DFT results

CaNi5 in P6/mmm by r2SCAN meta-GGA -> imaginary dielectric function ε_2 (interband only) at 0.5 eV 53, imaginary dielectric function ε_2 (interband only) at 0.75 eV 40, imaginary dielectric function ε_2 (interband only) at 1 eV 42, imaginary dielectric function ε_2 (interband only) at 1.25 eV 28, imaginary dielectric function ε_2 (interband only) at 1.5 eV 26, imaginary dielectric function ε_2 (interband only) at 2 eV 19
Ca2Cu3ZnAs4 in P-4m2, no. 115 by r2SCAN meta-GGA -> imaginary dielectric function ε_2 (interband only) at 3 eV 16, imaginary dielectric function ε_2 (interband only) at 5 eV 8.6
Mg8Pd2Zn in Cm, no. 8 by r2SCAN meta-GGA -> imaginary dielectric function ε_2 (interband only) at 0.5 eV 138, imaginary dielectric function ε_2 (interband only) at 0.75 eV 58, imaginary dielectric function ε_2 (interband only) at 1 eV 30, imaginary dielectric function ε_2 (interband only) at 1.25 eV 21, imaginary dielectric function ε_2 (interband only) at 1.5 eV 19, imaginary dielectric function ε_2 (interband only) at 2 eV 18
ScZr2Zn2 in Cmcm, no. 63 by r2SCAN meta-GGA -> imaginary dielectric function ε_2 (interband only) at 0.5 eV 45, imaginary dielectric function ε_2 (interband only) at 0.75 eV 44, imaginary dielectric function ε_2 (interband only) at 1 eV 39, imaginary dielectric function ε_2 (interband only) at 1.25 eV 32, imaginary dielectric function ε_2 (interband only) at 1.5 eV 28, imaginary dielectric function ε_2 (interband only) at 2 eV 23
LaMgAu4Zn2 in R-3m by r2SCAN meta-GGA -> imaginary dielectric function ε_2 (interband only) at 0.5 eV 66, imaginary dielectric function ε_2 (interband only) at 0.75 eV 55, imaginary dielectric function ε_2 (interband only) at 1 eV 55, imaginary dielectric function ε_2 (interband only) at 1.25 eV 36, imaginary dielectric function ε_2 (interband only) at 1.5 eV 25, imaginary dielectric function ε_2 (interband only) at 2 eV 15
Ni2Zn3Ge in Fd-3m, no. 227 by r2SCAN meta-GGA -> imaginary dielectric function ε_2 (interband only) at 3 eV 14, imaginary dielectric function ε_2 (interband only) at 5 eV 9.2
MgRhCu2 in I-4m2 by r2SCAN meta-GGA -> imaginary dielectric function ε_2 (interband only) at 3 eV 12, imaginary dielectric function ε_2 (interband only) at 5 eV 6.0
Zr6CuAg in I4/mmm, no. 139 by r2SCAN meta-GGA -> imaginary dielectric function ε_2 (interband only) at 3 eV 13, imaginary dielectric function ε_2 (interband only) at 5 eV 8.6
LaIr2GaGe in P4/nmm by r2SCAN meta-GGA -> imaginary dielectric function ε_2 (interband only) at 0.5 eV 47, imaginary dielectric function ε_2 (interband only) at 0.75 eV 30, imaginary dielectric function ε_2 (interband only) at 1 eV 20, imaginary dielectric function ε_2 (interband only) at 1.25 eV 17, imaginary dielectric function ε_2 (interband only) at 1.5 eV 23, imaginary dielectric function ε_2 (interband only) at 2 eV 15
tetragonal iron hemiboride in I4/mcm, no. 140 by r2SCAN meta-GGA -> imaginary dielectric function ε_2 (interband only) at 3 eV 19, imaginary dielectric function ε_2 (interband only) at 5 eV 8.0
LaIr4Si2 in P42/mnm, no. 136 by r2SCAN meta-GGA -> imaginary dielectric function ε_2 (interband only) at 0.5 eV 20, imaginary dielectric function ε_2 (interband only) at 0.75 eV 18, imaginary dielectric function ε_2 (interband only) at 1 eV 22, imaginary dielectric function ε_2 (interband only) at 1.25 eV 22, imaginary dielectric function ε_2 (interband only) at 1.5 eV 22, imaginary dielectric function ε_2 (interband only) at 2 eV 23
NaCl-type holmium monoarsenide by r2SCAN meta-GGA -> imaginary dielectric function ε_2 (interband only) at 3 eV 9.4, imaginary dielectric function ε_2 (interband only) at 5 eV 9.6